DFT results

diamond cubic Si | rSCAN | ΔE relative to the 2H diamond structure -13.04 meV/atom